Calculated properties

| Compound | Symmetry | Functional | Result |
|---|---|---|---|
| SrCa(O2)2 | C2/m | the RPA on formation and cohesion (on r2SCAN's orbitals) | RPA energy of formation ΔE_f -2.14 eV per atom; cohesive energy E_coh from ACFDT-RPA 4.29 eV per atom |
| Hg2InBi5 | Cm | the RPA on formation and cohesion (on r2SCAN's orbitals) | RPA energy of formation ΔE_f 0.08 eV per atom; cohesive energy E_coh from ACFDT-RPA 1.90 eV per atom |
| MgBe2P2 | P-3m1 | the RPA on formation and cohesion (on r2SCAN's orbitals) | RPA energy of formation ΔE_f -0.62 eV per atom; cohesive energy E_coh from ACFDT-RPA 3.51 eV per atom |
| Sr3As4 | Fdd2 | the RPA on formation and cohesion (on r2SCAN's orbitals) | RPA energy of formation ΔE_f -1.10 eV per atom |